Computed values

| Formula | Symmetry | Method | Result |
|---|---|---|---|
| MoN2H2 | No. 160 | r2SCAN+rVV10 | unit cell volume (hexagonal axes, Z = 3) 118.9 Å³ |
| C18H12N4 | No. 2 | rVV10 | cell volume V (34 atoms) 357.2 Å³; volume per atom 10.51 Å³ |
| cubic CdCsCl3 | - | PBEsol+D3 | unit cell volume 138.9 Å³; number of atoms in the cell 5 |
| GeSnSTe | No. 160 | PBEsol | volume of the conventional unit cell (hexagonal axes, 24 atoms) 599.1 Å³; volume per atom 24.96 Å³ |